First-principles data

Formula; Space group; Case; Method; E_SS − E_V (filled surface states) [eV]; Isotropic surface stress f (tensile positive) [N/m]
hexagonal LaSeF(0001) surface; P63/mmc, #194; terminated by half a plane of Se over LaF; DFT (r2SCAN); 0.45; -0.4